TaPd₅P (P4/mmm) by DFT-r2SCAN → plasma energy 2.79 eV, square root of the mean-square Fermi velocity 2.78 ×10⁵ m/s, λ × ρ0 19.3 ×10⁻¹⁶ Ω m², minimum plasma frequency 2.68 eV, maximum plasma energy ħω_p 2.84 eV, product of bulk resistivity and mean free path (ρ0λ) along the optimal axis 18.1 ×10⁻¹⁶ Ω m²
ordered MnAs₀.₅P₀.₅ (Pmma) by DFT-r2SCAN → plasma energy 5.15 eV, square root of the mean-square Fermi velocity 6.21 ×10⁵ m/s, λ × ρ0 12.2 ×10⁻¹⁶ Ω m², minimum plasma frequency 4.89 eV, maximum plasma energy ħω_p 5.61 eV, product of bulk resistivity and mean free path (ρ0λ) along the optimal axis 10.2 ×10⁻¹⁶ Ω m²
Zr₅Si₂Bi (I4/mcm) by DFT-r2SCAN → plasma energy 2.42 eV, square root of the mean-square Fermi velocity 2.39 ×10⁵ m/s, λ × ρ0 22.0 ×10⁻¹⁶ Ω m², minimum plasma frequency 2.30 eV, maximum plasma energy ħω_p 2.64 eV, product of bulk resistivity and mean free path (ρ0λ) along the optimal axis 17.4 ×10⁻¹⁶ Ω m²
Ba₄Pt₂Ga₃ (C2/m) by DFT-r2SCAN → plasma energy 2.67 eV, square root of the mean-square Fermi velocity 3.96 ×10⁵ m/s, λ × ρ0 29.6 ×10⁻¹⁶ Ω m², minimum plasma frequency 1.87 eV, maximum plasma energy ħω_p 3.72 eV, product of bulk resistivity and mean free path (ρ0λ) along the optimal axis 17.3 ×10⁻¹⁶ Ω m²
Ta3NbSe2 (P4mm) by r²SCAN+rVV10 → plasma energy 2.81 eV, square root of the mean-square Fermi velocity 3.08 ×10⁵ m/s, λ × ρ0 21.6 ×10⁻¹⁶ Ω m², minimum plasma frequency 2.10 eV, maximum plasma energy ħω_p 3.11 eV, product of bulk resistivity and mean free path (ρ0λ) along the optimal axis 18.1 ×10⁻¹⁶ Ω m²
ZrPtZn (Cmcm) by DFT-r2SCAN → plasma energy 4.26 eV, square root of the mean-square Fermi velocity 4.65 ×10⁵ m/s, λ × ρ0 13.9 ×10⁻¹⁶ Ω m², minimum plasma frequency 4.11 eV, maximum plasma energy ħω_p 4.47 eV, product of bulk resistivity and mean free path (ρ0λ) along the optimal axis 13.3 ×10⁻¹⁶ Ω m²
Sc₂Pt₁₂Ge₇ (P6̄) by DFT-r2SCAN → plasma energy 2.43 eV, square root of the mean-square Fermi velocity 3.89 ×10⁵ m/s, λ × ρ0 33.5 ×10⁻¹⁶ Ω m², minimum plasma frequency 2.40 eV, maximum plasma energy ħω_p 2.49 eV, product of bulk resistivity and mean free path (ρ0λ) along the optimal axis 32.4 ×10⁻¹⁶ Ω m²
CaRhGe (P4/nmm) by DFT-r2SCAN → plasma energy 3.76 eV, square root of the mean-square Fermi velocity 4.79 ×10⁵ m/s, λ × ρ0 17.2 ×10⁻¹⁶ Ω m², minimum plasma frequency 3.65 eV, maximum plasma energy ħω_p 3.81 eV, product of bulk resistivity and mean free path (ρ0λ) along the optimal axis 16.3 ×10⁻¹⁶ Ω m²
La₂IrS₅ (Pbam) by DFT-r2SCAN → plasma energy 1.63 eV, square root of the mean-square Fermi velocity 2.35 ×10⁵ m/s, λ × ρ0 46.7 ×10⁻¹⁶ Ω m², minimum plasma frequency 1.27 eV, maximum plasma energy ħω_p 2.14 eV, product of bulk resistivity and mean free path (ρ0λ) along the optimal axis 30.4 ×10⁻¹⁶ Ω m²
Li₂AgAl (F4̄3m) by DFT-r2SCAN → plasma energy 7.81 eV, square root of the mean-square Fermi velocity 10.8 ×10⁵ m/s, λ × ρ0 8.88 ×10⁻¹⁶ Ω m²
La₂NiAu₃Ga₄ (P4̄m2) by DFT-r2SCAN → plasma energy 4.13 eV, square root of the mean-square Fermi velocity 4.83 ×10⁵ m/s, λ × ρ0 14.6 ×10⁻¹⁶ Ω m², minimum plasma frequency 2.45 eV, maximum plasma energy ħω_p 4.75 eV, product of bulk resistivity and mean free path (ρ0λ) along the optimal axis 11.1 ×10⁻¹⁶ Ω m²
Zr₂Sb (P6̄2m) by DFT-r2SCAN → plasma energy 2.01 eV, square root of the mean-square Fermi velocity 1.80 ×10⁵ m/s, λ × ρ0 26.2 ×10⁻¹⁶ Ω m², minimum plasma frequency 1.82 eV, maximum plasma energy ħω_p 2.10 eV, product of bulk resistivity and mean free path (ρ0λ) along the optimal axis 25.8 ×10⁻¹⁶ Ω m²
Ca2PdAg6 (C2/m) by DFT-r2SCAN → plasma energy 5.47 eV, square root of the mean-square Fermi velocity 8.46 ×10⁵ m/s, λ × ρ0 14.4 ×10⁻¹⁶ Ω m², minimum plasma frequency 5.13 eV, maximum plasma energy ħω_p 5.89 eV, product of bulk resistivity and mean free path (ρ0λ) along the optimal axis 12.4 ×10⁻¹⁶ Ω m²
NaPb3 (Pm-3m) by DFT-r2SCAN → plasma energy 7.16 eV, square root of the mean-square Fermi velocity 10.1 ×10⁵ m/s, λ × ρ0 10.5 ×10⁻¹⁶ Ω m²
Sr₂Rh₃Ge₅ (Ibam) by DFT-r2SCAN → plasma energy 2.50 eV, square root of the mean-square Fermi velocity 3.28 ×10⁵ m/s, λ × ρ0 28.4 ×10⁻¹⁶ Ω m², minimum plasma frequency 2.31 eV, maximum plasma energy ħω_p 2.79 eV, product of bulk resistivity and mean free path (ρ0λ) along the optimal axis 22.8 ×10⁻¹⁶ Ω m²
V2FeNiIr2Al2 (P-4m2) by DFT-r2SCAN → plasma energy 2.65 eV, square root of the mean-square Fermi velocity 2.23 ×10⁵ m/s, λ × ρ0 17.5 ×10⁻¹⁶ Ω m², minimum plasma frequency 2.35 eV, maximum plasma energy ħω_p 3.15 eV, product of bulk resistivity and mean free path (ρ0λ) along the optimal axis 12.4 ×10⁻¹⁶ Ω m²
CaAg₄Al (Cmmm) by DFT-r2SCAN → plasma energy 6.59 eV, square root of the mean-square Fermi velocity 9.14 ×10⁵ m/s, λ × ρ0 11.3 ×10⁻¹⁶ Ω m², minimum plasma frequency 5.36 eV, maximum plasma energy ħω_p 7.39 eV, product of bulk resistivity and mean free path (ρ0λ) along the optimal axis 9.24 ×10⁻¹⁶ Ω m²
Ca₂Rh₄GaAs₃ (P4̄m2) by DFT-r2SCAN → plasma energy 3.56 eV, square root of the mean-square Fermi velocity 4.29 ×10⁵ m/s, λ × ρ0 18.4 ×10⁻¹⁶ Ω m², minimum plasma frequency 2.73 eV, maximum plasma energy ħω_p 3.90 eV, product of bulk resistivity and mean free path (ρ0λ) along the optimal axis 15.1 ×10⁻¹⁶ Ω m²
CaIrPtGa2 (P4/nmm) by DFT-r2SCAN → plasma energy 4.23 eV, square root of the mean-square Fermi velocity 6.05 ×10⁵ m/s, λ × ρ0 17.4 ×10⁻¹⁶ Ω m², minimum plasma frequency 3.86 eV, maximum plasma energy ħω_p 4.40 eV, product of bulk resistivity and mean free path (ρ0λ) along the optimal axis 15.8 ×10⁻¹⁶ Ω m²
CaNb₄O₈ (Cm) by DFT-r2SCAN → plasma energy 1.65 eV, square root of the mean-square Fermi velocity 2.38 ×10⁵ m/s, λ × ρ0 47.9 ×10⁻¹⁶ Ω m², minimum plasma frequency 1.13 eV, maximum plasma energy ħω_p 1.91 eV, product of bulk resistivity and mean free path (ρ0λ) along the optimal axis 36.8 ×10⁻¹⁶ Ω m²
tetragonal LaC2 (I4/mmm) by DFT-r2SCAN → plasma energy 5.62 eV, square root of the mean-square Fermi velocity 7.92 ×10⁵ m/s, λ × ρ0 12.9 ×10⁻¹⁶ Ω m², minimum plasma frequency 5.25 eV, maximum plasma energy ħω_p 6.31 eV, product of bulk resistivity and mean free path (ρ0λ) along the optimal axis 10.4 ×10⁻¹⁶ Ω m²
Mg₂Zn₂In₃ (Cmmm) by DFT-r2SCAN → plasma energy 7.53 eV, square root of the mean-square Fermi velocity 11.5 ×10⁵ m/s, λ × ρ0 10.5 ×10⁻¹⁶ Ω m², minimum plasma frequency 6.76 eV, maximum plasma energy ħω_p 8.22 eV, product of bulk resistivity and mean free path (ρ0λ) along the optimal axis 9.37 ×10⁻¹⁶ Ω m²
Ni2Ga (C2/m) by DFT-r2SCAN → plasma energy 4.83 eV, square root of the mean-square Fermi velocity 4.84 ×10⁵ m/s, λ × ρ0 10.7 ×10⁻¹⁶ Ω m², minimum plasma frequency 3.28 eV, maximum plasma energy ħω_p 6.20 eV, product of bulk resistivity and mean free path (ρ0λ) along the optimal axis 6.80 ×10⁻¹⁶ Ω m²
Mg₂AgGa₃ (Fmmm) by DFT-r2SCAN → plasma energy 6.92 eV, square root of the mean-square Fermi velocity 10.3 ×10⁵ m/s, λ × ρ0 11.4 ×10⁻¹⁶ Ω m², minimum plasma frequency 5.68 eV, maximum plasma energy ħω_p 8.75 eV, product of bulk resistivity and mean free path (ρ0λ) along the optimal axis 7.94 ×10⁻¹⁶ Ω m²